Within r2SCAN meta-GGA, YMgCo$_2$Ni$_2$ (Imm2) is found to have a total spin moment of 3.38 μB per formula unit.